DFT results

At the HSE06 fit to orders, Monte Carlo level, MoLaO3 (Pnma, orthorhombic) (couplings: orders-hse06, transition: Néel, kelvin: 300) (remark: classical, and 660 K with the quantum factor) shows a Néel temperature by the fit to orders in HSE06 of 395 K.